Computed values

orthorhombic YAlO<sub>3</sub>(110) with a hexagonal BN(0001) overlayer by r2SCAN+rVV10 with HSE06 band edges => valence band offset of BN with respect to YAlO<sub>3</sub> 0.33 eV, conduction band offset of BN with respect to YAlO<sub>3</sub> -1.51 eV
P21/c La2SiO5(010) on P42/mnm SnO2(100) by r2SCAN+rVV10 with HSE06 band edges => valence band offset of La<sub>2</sub>SiO<sub>5</sub> with respect to SnO<sub>2</sub> 1.03 eV, conduction band offset of La<sub>2</sub>SiO<sub>5</sub> with respect to SnO<sub>2</sub> 4.42 eV
tetragonal Sr<sub>3</sub>Ti<sub>2</sub>O<sub>7</sub>(001) with a cubic Ar(100) overlayer by r2SCAN+rVV10 with HSE06 band edges => valence band offset of Ar with respect to Sr<sub>3</sub>Ti<sub>2</sub>O<sub>7</sub> -6.31 eV, conduction band offset of Ar with respect to Sr<sub>3</sub>Ti<sub>2</sub>O<sub>7</sub> 0.65 eV
orthorhombic Cu<sub>2</sub>ZnSiS<sub>4</sub>(010) with a monoclinic Ba<sub>2</sub>Bi<sub>2</sub>O<sub>5</sub>(100) overlayer by r2SCAN+rVV10 with HSE06 band edges => valence band offset of Ba<sub>2</sub>Bi<sub>2</sub>O<sub>5</sub> with respect to Cu<sub>2</sub>ZnSiS<sub>4</sub> -0.776 eV, conduction band offset of Ba<sub>2</sub>Bi<sub>2</sub>O<sub>5</sub> with respect to Cu<sub>2</sub>ZnSiS<sub>4</sub> -0.747 eV
hexagonal BeO(0001)A with an orthorhombic Mg<sub>2</sub>PN<sub>3</sub>(100) overlayer by r2SCAN+rVV10 with HSE06 band edges => valence band offset of Mg<sub>2</sub>PN<sub>3</sub> with respect to BeO 3.25 eV, conduction band offset of Mg<sub>2</sub>PN<sub>3</sub> with respect to BeO -1.19 eV
cubic CdTe(110) with a cubic SiGe(110) overlayer by r2SCAN+rVV10 with HSE06 band edges => valence band offset of SiGe with respect to CdTe 1.25 eV, conduction band offset of SiGe with respect to CdTe 0.968 eV
rhombohedral NaYS<sub>2</sub>(10-14) with a cubic SiGe(110) overlayer by r2SCAN+rVV10 with HSE06 band edges => valence band offset of SiGe with respect to NaYS<sub>2</sub> 2.46 eV, conduction band offset of SiGe with respect to NaYS<sub>2</sub> 0.285 eV
orthorhombic K<sub>2</sub>S<sub>3</sub>(110) with a monoclinic Sc<sub>2</sub>Si<sub>2</sub>O<sub>7</sub>(010) overlayer by r2SCAN+rVV10 with HSE06 band edges => valence band offset of Sc<sub>2</sub>Si<sub>2</sub>O<sub>7</sub> with respect to K<sub>2</sub>S<sub>3</sub> -2.82 eV, conduction band offset of Sc<sub>2</sub>Si<sub>2</sub>O<sub>7</sub> with respect to K<sub>2</sub>S<sub>3</sub> 1.20 eV
cubic Si(100) with a trigonal Nd<sub>2</sub>O<sub>2</sub>S(01-11) overlayer, fit 3 by r2SCAN+rVV10 with HSE06 band edges (remark: 4f levels left out) => valence band offset of Nd<sub>2</sub>O<sub>2</sub>S with respect to Si -2.26 eV, conduction band offset of Nd<sub>2</sub>O<sub>2</sub>S with respect to Si 0.518 eV
Immm Li2PdO2(011) on P41212 MgAs4(101) by r2SCAN+rVV10 with HSE06 band edges => valence band offset of Li<sub>2</sub>PdO<sub>2</sub> with respect to MgAs<sub>4</sub> -0.989 eV, conduction band offset of Li<sub>2</sub>PdO<sub>2</sub> with respect to MgAs<sub>4</sub> 0.855 eV
orthorhombic CaZrO<sub>3</sub>(010) with an orthorhombic SrHfO<sub>3</sub>(010) overlayer by r2SCAN+rVV10 with HSE06 band edges => valence band offset of SrHfO<sub>3</sub> with respect to CaZrO<sub>3</sub> 0.278 eV, conduction band offset of SrHfO<sub>3</sub> with respect to CaZrO<sub>3</sub> 0.388 eV
tetragonal ScVO<sub>4</sub>(100) with a rhombohedral InSe(0001) overlayer by r2SCAN+rVV10 with HSE06 band edges => valence band offset of InSe with respect to ScVO<sub>4</sub> 3.34 eV, conduction band offset of InSe with respect to ScVO<sub>4</sub> 0.32 eV
rhombohedral KNdTe<sub>2</sub>(10-11) with a rhombohedral GeTe(11-20) overlayer by r2SCAN+rVV10 with HSE06 band edges (remark: 4f levels left out) => valence band offset of GeTe with respect to KNdTe<sub>2</sub> 0.73 eV
I4/m Ga2Te5(121) on F-43m GaAs(100), fit 4 by r2SCAN+rVV10 with HSE06 band edges => valence band offset of Ga<sub>2</sub>Te<sub>5</sub> with respect to GaAs -0.466 eV, conduction band offset of Ga<sub>2</sub>Te<sub>5</sub> with respect to GaAs -0.277 eV
monoclinic YTaO<sub>4</sub>(11-1) with a monoclinic K<sub>2</sub>PaF<sub>7</sub>(001) overlayer by r2SCAN+rVV10 with HSE06 band edges => valence band offset of K<sub>2</sub>PaF<sub>7</sub> with respect to YTaO<sub>4</sub> -2.24 eV, conduction band offset of K<sub>2</sub>PaF<sub>7</sub> with respect to YTaO<sub>4</sub> -1.96 eV
cubic PbS(100) with a cubic MgAl<sub>2</sub>O<sub>4</sub>(100) overlayer by r2SCAN+rVV10 with HSE06 band edges => valence band offset of MgAl<sub>2</sub>O<sub>4</sub> with respect to PbS -2.65 eV